First-principles data

HSEsol predicts that inverse Heusler Fe2NiGa has a density of states N(E) averaged over approximately EF ± 0.2 eV of 0.501 states/eV per atom, a degree of spin polarisation around EF of -48.61 % and a maximum spin magnetic moment on a single atom of 3.114 μB. r2SCAN+rVV10 predicts that AuAlOSe in P4/nmm has a density of states N(E) averaged over approximately EF ± 0.2 eV of 0.142 states/eV per atom.